{"formula": "orthorhombic Pt3CuAl4", "sg": "Pmmm, No. 47", "xc": "GGA-PBEsol", "remark": "doubtful: two programs disagree under PBEsol", "optical constant n at 193 nm": 1.668}